Simulation summary

| Compound | Symmetry | Case | Method | Remark | Result |
|---|---|---|---|---|---|
| PPdSr | P6_3/mmc, #194 | - | DFT (r2SCAN) | - | phonon energy at which the cumulative resistivity at 77 K reaches 50% of its total 10 meV |
| Au4NbTa | Cmmm, #65 | - | DFT (r2SCAN) | - | electronic DOS at the Fermi energy 0.58 per eV per atom |
| RbPbCo2Cl8 | R-3 | - | r2SCAN+U+rVV10 | - | V_zz at the Co nucleus 1.82 ×10²¹ V/m²; η_Q(Co) 0.00; Co quadrupolar coupling magnitude 18.5 MHz; highest NQR transition frequency for Co 3.97 MHz |
| amorphous ZrSiO4 | - | Ag interstitial defect, site-to-site average | hybrid DFT (HSE06) | this method missed its lab check; a learned potential made the glass | vertical CTL (0 → -1) vs. VBM 5.39 eV; vertical transition level (0 → -1), depth below the conduction band minimum 0.21 eV; vertical CTL (-1 → 0) vs. VBM 3.01 eV; vertical transition level (-1 → 0), depth below the conduction band minimum 2.60 eV |